Simulation summary

compound; space group; theory; result
Mg₂Cu₂O₃; P222, #16; r2SCAN; volume of the conventional unit cell (Z = 11) 836.2 Å³
Na₇KB₄O₁₀; P1, #1; MACE-MPA-0 (machine-learned potential); "volume of the conventional unit cell 273.1 Å³; number of formula units Z 1"
AlTi₄Ge₇; I-4m2, #119; r2SCAN; volume of the unit cell (Z = 2) 381.8 Å³
Zn4SeS2Te; Pmm2; r2SCAN+rVV10; "unit-cell volume 177.8 Å³; number of atoms in the cell 8"
V₂ZrS; Cmcm, #63; r2SCAN+SOC; unit cell volume (Z = 4) 236.0 Å³
Co₄MoTi₅; P4/mmm, #123; SOGGA; "conventional cell volume 130.6 Å³; number of formula units Z 1"
BeTiIrAl; F-43m; N12; "unit cell volume 209.3 Å³; number of formula units Z 4; volume per atom 13.08 Å³"
Mn₅Pb₂O₁₂; P-1, #2; r2SCAN+rVV10; unit cell volume (Z = 1) 244.3 Å³
NiPtZr₂Si₂; P2₁/m, #11; PBEsol; "unit cell volume 184.1 Å³; number of atoms in the cell 12"
SnSi₂C; R3m, #160; SG4; "unit cell volume (hexagonal axes) 212.6 Å³; number of atoms in the cell 12"
Ta₇P₁₆O₅₆; P-1, #2; r2SCAN; "unit cell volume 1097 Å³; number of formula units Z 1"
HgLi₂SiS₃Se; P1, #1; PET-OMat-S (machine-learned potential); "unit cell volume 178.3 Å³; number of formula units Z 1"
PuLaRbCl₆; P-31c, #163; r2SCAN+U; "cell volume V 660.4 Å³; number of atoms in the cell 18"
PtCa₂H₄; I4/mmm, #139; HSE06; "cell volume 172.6 Å³; number of formula units Z 2"
Pb₄Ir; P4/nbm, #125; LAK; unit cell volume (Z = 2) 295.1 Å³
SrPtGe; P213; MACE-MPA-0 (machine-learned potential); "cell volume (12 atoms) 299.6 Å³; volume per atom 24.96 Å³"
Sc₂O; Fddd, #70; r2SCAN; volume of the unit cell (24 atoms) 372.2 Å³
Nb₃TiC₂Sn₂; P3m1, #156; PET-OMAD-S (machine-learned potential); cell volume (Z = 1) 122.2 Å³
Cu₃Ni; I4/mmm, #139; MS-B86bl; cell volume V (8 atoms) 89.06 Å³
BeMgSi₂As₂P₂; C2, #5; HSE06; unit cell volume (16 atoms) 316.4 Å³
Be₄Ra₂AsP₃; Amm2, #38; r2SCAN+rVV10; "volume of the conventional unit cell 382.7 Å³; number of formula units Z 2"
Co₅IrNb₂; Amm2, #38; MACE-MPA-0 (machine-learned potential); cell volume V (16 atoms) 203.9 Å³
NiRu₂Sc₃; P4/mmm, #123; SevenNet-l3i5 (machine-learned potential); "volume of the unit cell 98.46 Å³; number of formula units Z 1"
C₁₄H₁₀CdN₆Zn; Cccm, #66; r2SCAN+rVV10; "volume of the unit cell 1754 Å³; number of atoms in the cell 128"
SnCsIBr₂; Pmc2₁, #26; r2SCAN+rVV10; cell volume (10 atoms) 402.3 Å³
HfGa₂MgO₆; R3, #146; r2SCAN; unit-cell volume (hexagonal axes, Z = 3) 314.4 Å³
SnLiN; P6₃mc, #186; SevenNet-0 (machine-learned potential); "cell volume (Z = 2) 97.97 Å³; volume per atom 16.33 Å³"
Rh₂Ge; P-62m, #189; OFR2; volume of the unit cell (Z = 3) 128.1 Å³
Be4BP; Pnma; r2SCAN; cell volume V (24 atoms) 236.4 Å³
Cd3Mg2S4Te; R3m; PBEsol; "unit cell volume (hexagonal axes, 30 atoms) 770.1 Å³; volume per atom 25.67 Å³"
IrTi₂HfSi₄; Pm, #6; PBEsol; "conventional cell volume 118.1 Å³; number of formula units Z 1"
Rb2K3NaF6; C2; PET-MAD-S 1.6 (machine-learned potential); "unit cell volume 474.3 Å³; number of atoms in the cell 24"